Computed values

[r2SCAN meta-GGA] LaGaTe2 in P21/m: lowest antisite pair formation energy = 0.85 eV
[r2SCAN meta-GGA] ThBi2 in No. 62: lowest antisite pair formation energy = 2.88 eV